MnFeSi2O6 (space group C2/c); r2SCAN+U; electron effective mass m*: 0.59 mₑ
Ba6Zn5 (space group Immm); DFT-r2SCAN; density ρ: 4.69 g/cm^3